First-principles data

NaGeP [P3m1] / r²SCAN-L / unit-cell volume 65.06 Å³ / number of atoms in the cell 3 / volume per atom 21.69 Å³
α-titanium monoxide / SCAN / unit-cell volume 214.0 Å³ / number of formula units Z 10
C27H20OS2 [P-1] / r²SCAN+D3(BJ) / unit-cell volume 1021 Å³ / number of formula units Z 2
Ce$_2$RuFeSi$_2$ [P$\bar{4}$m2, no. 115] / SevenNet-l3i5 (machine-learned potential) / unit-cell volume 114.3 Å³ / number of formula units Z 1